[r²SCAN+U+rVV10] CoF₁₁Rh₂ (space group Iba2): formation energy from the elements = -1.66 eV atom⁻¹
[r2SCAN] CoIrMnV (space group Pmmm): elastic constant C44 = 66.3 GPa, elastic constant C55 = 154 GPa, elastic constant C66 = 145 GPa
[r²SCAN+rVV10] BiSbTe3 (space group R3m): formation energy from the elements = -0.20 eV atom⁻¹
[r2SCAN] Ge₃K₃PbRb (space group P-43n): G = 7 GPa, elastic modulus = 18 GPa
[HSE06] Al₂MgSe₄ (space group R-3m): high-frequency relative permittivity = 5.20, RI = 2.28, birefringence = 0.069, optical reflectivity at photon energies below E_g = 0.152, optical polarizability = 23.4 Å³ per formula unit
[r²SCAN+rVV10] DyLa₂Se₆Tl₃ (space group C2/m): formation energy from the elements = -1.63 eV atom⁻¹
[r2SCAN] ordered Cs₀.₂₅Rb₀.₅K₀.₂₅H (space group P4/mmm), -4.5% biaxial strain in the (001) plane: strain energy E_s = 12.39 meV/atom, average in-plane stress (tensile positive) = -1.779 GPa
[Boltzmann equation in r²SCAN+U] K2CoV2O7 (space group P-421m), temperature: 100: r2SCAN+U BTE mode-averaged phonon linewidth normalized by frequency at 100 K = 1.80 %, wave-like tunneling fraction of the lattice thermal conductivity at 100 K from the Boltzmann transport equation with r2SCAN+U = 8.33 %
[r²SCAN+U] MoO₆ScSr₂ (space group C2/m): electric field gradient V_zz at Sr = -2.44 ×10²¹ V/m², Sr-site field-gradient asymmetry parameter = 0.46, Sr quadrupolar coupling magnitude = 18.0 MHz, highest-frequency Sr NQR line = 2.95 MHz, electric field gradient V_zz at Sc = 1.76 ×10²¹ V/m², Sc-site field-gradient asymmetry parameter = 0.43
[r2SCAN] Na4Ag2AsP (space group Amm2): average vibrational frequency of the sodium atoms = 139 cm⁻¹, average vibrational frequency of the silver atoms = 103 cm⁻¹, average vibrational frequency of the arsenic atoms = 135 cm⁻¹, average vibrational frequency of the phosphorus atoms = 215 cm⁻¹
[SevenNet-l3i5 (machine-learned potential)] ordered Si₁.₅Ge₀.₅C (space group Cm): lowest zone-center optical phonon frequency (negative if imaginary) = 70.63 cm⁻¹
[r²SCAN with spin–orbit coupling] BaPd2As2 (space group P4/mmm), electrons (remark: The undoped crystal's own electrons and holes change the coefficient by 10 μV/K or more up to 10²¹ per cm³ at 300 K, up to 10²¹ at 600 K and up to 10²¹ at 900 K, and the second set's often at heavier doping and lower temperature too. Those values hang on the overlap, and on giving electrons and holes the same relaxation time. r2SCAN can close a real gap): absolute Seebeck coefficient S(T = 300 K) at doping level N = 1e+18 cm⁻³ = -8 uV/K, absolute Seebeck coefficient S(T = 300 K) at doping level N = 1e+19 cm⁻³ = -8 uV/K, absolute Seebeck coefficient S(T = 300 K) at doping level N = 1e+20 cm⁻³ = -7 uV/K, absolute Seebeck coefficient S(T = 300 K) at doping level N = 1e+21 cm⁻³ = -3 uV/K
[r2SCAN] PbInGaF6 (space group P312): electron occupation of the 6s subshell per lead atom = 1.9, centroid of the occupied Pb 6s PDOS (E_VBM = 0) = -5.61 eV, electron occupation of the 6p subshell per lead atom = 0.6, centroid of the occupied Pb 6p PDOS (E_VBM = 0) = -4.32 eV, electron occupation of the 5s subshell per indium atom = 1.9, centroid of the occupied In 5s PDOS (E_VBM = 0) = -0.95 eV
[ensemble Monte Carlo (on r²SCAN's valleys corrected by HSE06, with an input set by hand)] AgCuSiTe₄Zn (space group I-4), bands: hse06, direction: fastest, kelvin: 300, field: 20, length: 50, mass: 0.129, alpha: 3.13 (remark: with an input chosen by hand): peak drift velocity v_p of electrons = 0.76 10⁷ cm/s, electric field to reach 90% of the maximum electron drift velocity = 8.4 kV/cm, field E_peak of maximum electron drift velocity = 13 kV/cm, (v_peak − v_d(2E_peak))/v_peak for electrons = 22 %
[revTPSS] Sn₂TaZr₃ (space group P-3m1): DOS near E_F (about ±0.2 eV) = 0.635 states/eV per atom
[PBEsol] silicon(IV) oxide (space group C2), substitutional Sb on the Si site (site 4 of 4), 25% Sb: cell parameter a = 6.960 Å, b = 13.29 Å, lattice parameter c = 5.012 Å, ⟨d⟩ from the doped site to its 4 NNs = 1.976 Å, ΔV_atom/V_atom = 3.204 %
[HSE06] Ga₂Ge₂O₇ (space group C2/c): formation energy from the elements = -1.80 eV atom⁻¹
[r²SCAN with spin–orbit coupling] AgB₃O₅ (space group Pna2₁), electrons in the conduction band: absolute Seebeck coefficient S(T = 300 K) at doping level N = 1e+18 cm⁻³ = -481 uV/K, absolute Seebeck coefficient S(T = 300 K) at doping level N = 1e+19 cm⁻³ = -286 uV/K, absolute Seebeck coefficient S(T = 300 K) at doping level N = 1e+20 cm⁻³ = -116 uV/K, absolute Seebeck coefficient S(T = 300 K) at doping level N = 1e+21 cm⁻³ = -29 uV/K
[r²SCAN+rVV10] InK₂Te₂ (space group Cmc2₁): electric field gradient V_zz at In = 6.02 ×10²¹ V/m², In-site field-gradient asymmetry parameter = 0.12, In quadrupolar coupling magnitude = 112 MHz, highest-frequency In NQR line = 18.7 MHz
[r²SCAN+rVV10] C₅H₁₁CoNO₇S (space group P2₁): distance to the convex hull = 138 meV/atom, cohesive energy of the solid = 4.46 eV atom⁻¹, ρ = 2.06 g/cm3
[r2SCAN] AuBaSrZn (space group F-43m): free-carrier plasma frequency = 4.58 eV, r.m.s. Fermi speed = 5.12 ×10⁵ m/s, ρ_0 × λ = 13.1 ×10⁻¹⁶ Ω m²
[r2SCAN] AgAu₆Ba₂Bi (space group C2/m): electron occupation of the 6s subshell per bismuth atom = 1.9, mean energy of the filled bismuth 6s states measured from the Fermi level = -11.01 eV, electron occupation of the 6p subshell per bismuth atom = 3.9, mean energy of the filled bismuth 6p states measured from the Fermi level = -2.86 eV
[PBE0] wurtzite zinc monoxide, substitutional F on the O site adjacent to substitutional N on the O site: transition level ε(+/0) measured from the VBM = 1.33 eV
[r2SCAN] EuGaSi (space group P-6m2): ρ = 6.27 g/cm3, energy relative to the most stable decomposition products = -7 meV/atom, cohesive energy of the solid = 3.87 eV atom⁻¹, electronic density of states at the Fermi level N(E_F) = 0.50 per eV per atom